DFT results

- CaPtAuAl2 (space group P4/nmm): DFT (r2SCAN) K0 101 GPa
- Sc2HfRh3Ge3 (space group Amm2): DFT (r2SCAN) K0 167 GPa